Compound, Space group, Theory, Result
RuAsS, "P21, No. 4", PET-OMat-S (machine-learned potential), volume of the unit cell 199.0 Å³; number of formula units Z 4
PrOI, "P4/nmm, No. 129", PBE, unit cell volume (Z = 2) 167.1 Å³
Lu2CaO4, "Cmcm, No. 63", r2SCAN, conventional cell volume 373.0 Å³; number of atoms in the cell 28
Mg3ZnO4, P-43m, rigid-ion Morse (force field), cell volume V 96.02 Å³; number of formula units Z 1